Computed values

[r²SCAN] Bi2O2Se (I4/mmm): unit cell volume (10 atoms) = 186.5 Å³
[MACE-MPA-0 (machine-learned potential)] AuGaGeTe₂Se₂ (C2): unit cell volume = 405.0 Å³, number of formula units Z = 2
[PBEsol] CaIrSn3 (I4mm): unit cell volume (Z = 2) = 247.4 Å³
[r²SCAN] Mg₄Zn₂STe₅ (P3m1): unit cell volume = 289.0 Å³, number of formula units Z = 1
[r²SCAN] BaLaPt₄ intermetallic (F-43m): unit cell volume (Z = 4) = 492.2 Å³, volume per atom = 20.51 Å³
[r2SCAN+rVV10] RbSbAs (C2/m): unit cell volume (12 atoms) = 420.2 Å³, volume per atom = 35.02 Å³
[PBEsol] chromium hafnium niobium nitride CrHf₄NbN₆ (P-3m1): unit cell volume = 129.1 Å³, number of formula units Z = 1, volume per atom = 10.76 Å³
[SevenNet-l3i5 (machine-learned potential)] silver magnesium gallium sulfide AgMg₂GaS₄ (Pmn2₁): unit cell volume = 362.1 Å³, number of formula units Z = 2, volume per atom = 22.63 Å³